Formula  Symmetry  System  Functional  Result  experiment
CaTa2Al4  I4/mmm  -  DFT-r2SCAN  enthalpy of formation -0.27 eV/atom  -
PbZrO3(100) on B6P(10-11)  -  -  r2SCAN+rVV10  interface separation energy 1.02 J/m2; closest atomic contact across the interface 1.44 Å; interfacial dipole shift -1.26 eV  -
CuHg2AlTe4  I-4  temperature: 300  Boltzmann equation in the hybrid HSE06  average κL at 300 K (HSE06, BTE) 1.55 W/m-K; lattice thermal conductivity along the least conductive direction at 300 K (BTE, HSE06) 1.51 W/m-K; κL anisotropy (max/min) at 300 K from the HSE06 phonon BTE 1.08; mean ratio of phonon linewidth to phonon frequency at 300 K from the Boltzmann equation with HSE06 force constants 3.40 %; relative coherence contribution to the lattice thermal conductivity at 300 K (BTE, HSE06) 4.00 %  -
Na2S5  Pba2  -  DFT-r2SCAN  hull distance 0.0 meV/atom; E_coh 3.03 eV/atom; theoretical density 2.14 g/cm^3  Na2S5 (Pnma): density 2.08 g/cm³
SrThBr6  R-3  +2% biaxial strain in (0001), no Poisson relaxation  DFT-r2SCAN  minimum optical phonon frequency ω_min at the Γ point (imaginary modes negative) 37.17 cm^-1; relative permittivity εr (electronic contribution, averaged over directions) 3.058; polarization-averaged long-wavelength refractive index 1.749; optical anisotropy Δn (ne − no) 0.011  -
Cs3Rh2O4  Cmcm  -  r2SCAN shifted to the HSE06 gap  direct absorption edge (α = 10 μm⁻¹) 1.51 eV; ideal solar cell efficiency for a 0.5 μm thick absorber with direct absorption only 29.0 %  -
YPdCuGa2  I-4m2  -  DFT-r2SCAN  absorptive part of the interband relative permittivity at 0.5 eV 73; absorptive part of the interband relative permittivity at 0.75 eV 45; absorptive part of the interband relative permittivity at 1 eV 29; absorptive part of the interband relative permittivity at 1.25 eV 20; absorptive part of the interband relative permittivity at 1.5 eV 12; absorptive part of the interband relative permittivity at 2 eV 4.9  -
ω-RhCu2Al7  -  -  DFT-r2SCAN  shortest Rh–Al distance 2.51 Å; shortest Cu–Al distance 2.53 Å  -
Co6RhPt  P-6m2  -  DFT-r2SCAN  absorptive part of the interband relative permittivity at 0.5 eV 62; absorptive part of the interband relative permittivity at 0.75 eV 30; absorptive part of the interband relative permittivity at 1 eV 26; absorptive part of the interband relative permittivity at 1.25 eV 35; absorptive part of the interband relative permittivity at 1.5 eV 51; absorptive part of the interband relative permittivity at 2 eV 41  -
TlCu3S2  P21/c  -  AMSET without the carriers' screening of phonons (r2SCAN's bands fitted to HSE06's, with spin-orbit coupling)  μp at 900 K from AMSET 2 cm2/V·s; AMSET-calculated p-type power factor maximized over carrier concentration at 900 K 6.3 μW/(cm K²); AMSET thermopower at 900 K for 10¹⁹ cm⁻³ hole doping 523 μV K⁻¹; figure of merit zT at 900 K and optimal hole doping, using an assumed value of κl 0.45; μh (AMSET, 900 K, second-best axis) 1 cm2/V·s; hole POP scattering rate at 900 K (undoped crystal) 523.2 per ps  -
Bi3InS6  Cmc21  electrons  HSE06 + spin-orbit coupling  600 K Seebeck coefficient when doped to 1e+18 carriers per cubic centimeter -642 μV K⁻¹; 600 K Seebeck coefficient when doped to 1e+19 carriers per cubic centimeter -445 μV K⁻¹; 600 K Seebeck coefficient when doped to 1e+20 carriers per cubic centimeter -252 μV K⁻¹; 600 K Seebeck coefficient when doped to 1e+21 carriers per cubic centimeter -82 μV K⁻¹  -
BaGe6  Cmcm  -  DFT-r2SCAN  calculated band gap Eg 0.00 eV  -
ordered In0.25Ga0.75Sb  Pmm2  -  DFT (LDA)  enthalpy of formation -0.13 eV/atom  -
YPd5As2  Immm  -  DFT-r2SCAN  Y 4d PDOS at EF (states/eV/Y atom) 0.50; Pd 4d PDOS at EF (states/eV/Pd atom) 0.45; As 4s PDOS at EF (states/eV/As atom) 0.028; As 4p PDOS at EF (states/eV/As atom) 0.51  -
Y3CuSnS7  P63  -  DFT-r2SCAN  atomic volume 21.4 Å3/atom  -
C2H2CdClN3  C2/c  -  r2SCAN+rVV10 shifted to the HSE06 gap  direct absorption edge (α = 1 μm⁻¹) 5.65 eV; calculated absorption onset energy minus bandgap 0.62 eV; direct absorption edge (α = 10 μm⁻¹) 5.84 eV; α_dir(589 nm) 0.00 per μm; ideal solar cell efficiency for a 0.5 μm thick absorber with direct absorption only 0.0 %  -
Ac3Si2S8I  C2/c  hydrogen interstitial defect  DFT-HSE06  (1+/1−) CTL above the VBM 2.48 eV; (1+/1−) CTL below the CBM 1.53 eV  -
Pb2FePuO8  Cmmm  -  DFT-r2SCAN  hole effective mass along the c axis 2.4 m₀; hole effective mass along b 3.6 m₀; m*h,a 4.3 m₀  -
FeCoRhSbAs4  Cc  -  r2SCAN+rVV10  enthalpy of formation -0.30 eV/atom  -
Rb2MnGeI6  P1  -  r2SCAN+U+rVV10  4p-projected electron count per Ge site in the occupied bands 1.9; 5p-projected electron count per I site in the occupied bands 5.5; barycentre of the filled part of the I 5p band referenced to the valence band edge Ev -1.55 eV  -
theta-Al2O3  -  hafnium substituting for aluminum complexed with hafnium substituting for aluminum  DFT-HSE06  association energy (Fermi energy at the valence band edge, energy released on pairing) -0.40 eV; association energy (Fermi energy at mid-gap, energy released on pairing) -0.40 eV; association energy (neutral defects, energy released on pairing) 0.95 eV  -
La2CuPuS5  Cmc21  -  DFT-r2SCAN  shortest Cu–S distance 2.27 Å; shortest Pu–S distance 2.73 Å; shortest La–S distance 2.93 Å  -
ZnHfN2  P3m1  -  r2SCANh  high-frequency relative permittivity 6.98; wavenumber of the lowest optical phonon at the Γ point 92 cm^-1; top of the phonon spectrum at Γ with the LO–TO correction applied 763 cm^-1  -
C4H6CdClN2O4P  P-1  -  r2SCAN+rVV10  K0 28 GPa  -